DFT (r2SCAN) gives half-Heusler BiCuMg(111) (space group F-43m, no. 216) (Mg termination above Cu) a work function of 3.69 eV. hybrid DFT (HSE06) predicts that Pt3Co (space group Pm-3m, no. 221) (strained +2.4% in shear between [110] and [001]) (remark: without LO-TO splitting) has a top optical phonon of 208 cm-1. DFT (r2SCAN) gives Pt7La4 (space group C222, no. 21) an interband ε2 (3 eV) of 15 and an interband ε2 (5 eV) of 10. DFT (r2SCAN) gives ordered ScIn0.5Al0.5 (space group Cmmm, no. 65) an interband ε2 (3 eV) of 15 and an interband ε2 (5 eV) of 11.